{"formula": "Mo3B2", "sg": "P4/mbm", "case": "Co substituting for Mo (12-fold site), 1 in 18", "xc": "DFT-r2SCAN", "remark": "doubtful", "substitution energy E_sub [eV]": 0.1}
{"formula": "tetragonal Sn3AlPd4Ca2", "sg": "P-4m2, no. 115", "xc": "DFT-r2SCAN", "intraband plasma frequency [eV]": 5.14, "RMS Fermi velocity [×10⁵ m/s]": 6.62, "resistivity–mean free path product (ρλ) [×10⁻¹⁶ Ω m²]": 12.7, "minimum plasma frequency [eV]": 4.18, "ħω_p (max) [eV]": 5.56, "ρ_0λ along the best axis [×10⁻¹⁶ Ω m²]": 10.6}
{"formula": "monolayer ZrS3 on CoSi2(111)", "xc": "r2SCAN+rVV10", "ideal work of separation (unrelaxed) [J/m2]": 0.331, "vertical separation d_z at the interface [Å]": 3.229, "contact work function [eV]": 5.264, "vacuum level (VL) shift due to the added sheet [eV]": -0.274}
{"formula": "monoclinic NpAc2K3Se6", "sg": "C2/m, no. 12", "xc": "r2SCAN+rVV10", "Bader volume averaged over K sites [Å³]": 22.0, "Bader volume averaged over Ac sites [Å³]": 26.0, "Bader volume averaged over Np sites [Å³]": 22.9, "Bader volume averaged over Se sites [Å³]": 42.1}